r2SCAN run on ErYO2Te [P21/m] finished: number of electrons in occupied 5s states per Te atom = 1.7, Te 5s-band center vs. VBM (occupied states) = -10.51 eV, number of electrons in occupied 5p states per Te atom = 4.8, Te 5p-band center vs. VBM (occupied states) = -1.94 eV
r2SCAN run on CoPd12Cu6 [R-3] finished: number of electrons in occupied 3d states per Co atom = 7.5, normalized first moment of the occupied Co 3d projected density of states about EF = -2.94 eV, number of electrons in occupied 4d states per Pd atom = 9.4, normalized first moment of the occupied Pd 4d projected density of states about EF = -2.65 eV, number of electrons in occupied 3d states per Cu atom = 9.8, normalized first moment of the occupied Cu 3d projected density of states about EF = -2.10 eV